Simulation summary

Formula; Symmetry; Method; Result
alpha-TiCr2; -; PET-OMAD-S (machine-learned potential); "volume of the unit cell 311.3 Å³; number of atoms in the cell 24"
Li2 Mg1 Pb1; Fm-3m, No. 225; PET-MAD-S 1.6 (machine-learned potential); "volume of the unit cell 309.5 Å³; number of atoms in the cell 16"
RuIrTeO6; P21; r²SCAN+rVV10; "volume of the unit cell 877.7 Å³; number of atoms in the cell 72; volume per atom 12.19 Å³"
Au3 Cu1; Pm-3m, No. 221; PBEsol; "volume of the unit cell (4 atoms) 62.76 Å³; volume per atom 15.69 Å³"